Computed values

1. a-Sb20Ge14Se50Te16: r2SCAN+rVV10 (remark: a learned potential made the glass) vibrational entropy at 300 K 5.32 k_B per atom, zero-point energy 23.6 meV/atom
2. amorphous 78.6Ta2O5-21.4ZrO2 (mol%): r2SCAN+rVV10 (remark: a learned potential made the glass) vibrational entropy at 300 K 2.44 k_B per atom, zero-point energy 71.4 meV/atom
3. a-Ge33As9Te58: r2SCAN+rVV10 (remark: a learned potential made the glass) vibrational entropy at 300 K 5.52 k_B per atom, zero-point energy 21.1 meV/atom
4. amorphous 86.9In2O3-13.1SiO2 (mol%): r2SCAN+rVV10 (remark: a learned potential made the glass) vibrational entropy at 300 K 2.63 k_B per atom, zero-point energy 63.4 meV/atom
5. amorphous 66.7Ta2O5-21.7HfO2-11.7SiO2 (mol%): r2SCAN+rVV10 (remark: a learned potential made the glass) vibrational entropy at 300 K 2.41 k_B per atom, zero-point energy 73.3 meV/atom
6. amorphous Ba38B31Si31 oxide: r2SCAN+rVV10 (remark: a learned potential made the glass) vibrational entropy at 300 K 2.42 k_B per atom, zero-point energy 91.2 meV/atom
7. amorphous 30.7Al2O3-47.1HfO2-22.2WO3 (mol%): r2SCAN+rVV10 (remark: a learned potential made the glass) vibrational entropy at 300 K 2.12 k_B per atom, zero-point energy 79.1 meV/atom
8. a-Si0.41Ca0.25B0.19Al0.15O1.354N0.15: r2SCAN+rVV10 (remark: a learned potential made the glass) vibrational entropy at 300 K 1.83 k_B per atom, zero-point energy 98.4 meV/atom